{"formula": "ScTi3N4", "sg": "Pm-3m", "xc": "anisotropic Eliashberg theory in r²SCAN", "anisotropic Migdal–Eliashberg critical temperature Tc calculated with r²SCAN [K]": 8.9}